DFT (r2SCAN) run on Rb3Na2HgF9 (rubidium sodium mercury fluoride) in P-3m1 finished: mean atomic volume = 17 Å^3/atom